First-principles data

FeRh6Pt5 (#71) | r2SCAN | mean Bader charge on iron atoms: 0.88 e | mean Bader charge on rhodium atoms: 0.08 e | mean Bader charge on platinum atoms: -0.27 e